{"formula": "Cl6PdSe2", "sg": "C2/c, #15", "xc": "r2SCAN+rVV10 shifted to the HSE06 gap", "n(0)": 2.19, "high-frequency dielectric constant": 4.79, "index of refraction at 589 nm": 2.35, "optical anisotropy Δn in the long-wavelength limit": 0.181, "Δn at 589 nm": 0.282, "reciprocal dispersive power": 7.4}
{"formula": "Ag2Al7Ca2La", "sg": "R-3m, #166", "xc": "r²SCAN", "K0 [GPa]": 74}
{"formula": "B2Ca3GaNi6", "sg": "R-3m, #166", "xc": "r²SCAN", "reflectivity (450 nm) [%]": 44, "reflectivity (550 nm) [%]": 49, "reflectivity (633 nm) [%]": 55, "reflectivity (650 nm) [%]": 56}
{"formula": "Al8Ni3Rh3Ru2", "sg": "P4/mmm, #123", "xc": "GGA-PBEsol", "density of states N(E) averaged over approximately EF ± 0.4 eV [states/eV per atom]": 0.348, "modulus of rigidity (Hill average) [GPa]": 100.1, "aggregate Young's modulus Y (VRH) [GPa]": 257.4, "elastic modulus C11 [GPa]": 350.8, "elastic modulus C12 [GPa]": 98.97, "elastic modulus C13 [GPa]": 145.7}